Compound	Space group	Method	Unit-cell volume [Å³]	Number of atoms in the cell	Volume per atom [Å³]
B2C3N2	P-6, no. 174	PBE	176.1	14	12.58